Simulation summary

With PET-MAD-S 1.6 (machine-learned potential), we obtain for MgCd2Zn2Se5 (magnesium cadmium zinc selenide) [I-4m2, #119] a unit cell volume of 515.7 Å³, a number of formula units Z of 2 and a volume per atom of 25.78 Å³.
With DFT-r2SCAN, we obtain for In8Bi3P5 (indium bismuth phosphide) [I-4m2, #119] a unit cell volume (32 atoms) of 963.5 Å³ and a volume per atom of 30.11 Å³.
Calculations on intermetallic Pt2Ni3Pb4 [P3m1, #156] with AM05 yield a unit cell volume of 170.1 Å³ and a number of atoms in the cell of 9.
With PBE+U, we obtain for BaAgMn2F7 (barium silver manganese fluoride) [Imma, #74] a unit cell volume (Z = 4) of 711.5 Å³.